Simulation summary

Cl4 Cu2 Mn1 (Cmmm, No. 65) | r2SCAN+U | calculated E_gap: 1.95 eV